Calculated properties

AgCu$_{4}$As$_{3}$O$_{12}$ in C2/c / r2SCAN / isochoric molar heat capacity at 50 K 80 J/(mol K) / isochoric molar heat capacity at 100 K 180 J/(mol K) / isochoric molar heat capacity at 200 K 306 J/(mol K) / isochoric molar heat capacity at 298 K 376 J/(mol K) / isochoric molar heat capacity at 600 K 458 J/(mol K) / isochoric molar heat capacity at 1000 K 482 J/(mol K)
SnLi$_{2}$TeO$_{6}$ in Pnn2 / r2SCAN / isochoric molar heat capacity at 50 K 20 J/(mol K) / isochoric molar heat capacity at 100 K 64 J/(mol K) / isochoric molar heat capacity at 200 K 139 J/(mol K) / isochoric molar heat capacity at 298 K 182 J/(mol K) / isochoric molar heat capacity at 600 K 228 J/(mol K) / isochoric molar heat capacity at 1000 K 241 J/(mol K)
Sr4OF6 in P42/nmc / r2SCAN / isochoric molar heat capacity at 50 K 50 J/(mol K) / isochoric molar heat capacity at 100 K 138 J/(mol K) / isochoric molar heat capacity at 200 K 221 J/(mol K) / isochoric molar heat capacity at 298 K 248 J/(mol K) / isochoric molar heat capacity at 600 K 267 J/(mol K) / isochoric molar heat capacity at 1000 K 272 J/(mol K)
Li2MnSnS4 in Pna21 / r2SCAN / isochoric molar heat capacity at 50 K 43.2 J/(mol K) / isochoric molar heat capacity at 100 K 92.8 J/(mol K) / isochoric molar heat capacity at 200 K 153.6 J/(mol K) / isochoric molar heat capacity at 298 K 176.0 J/(mol K) / isochoric molar heat capacity at 600 K 193.6 J/(mol K) / isochoric molar heat capacity at 1000 K 197.6 J/(mol K)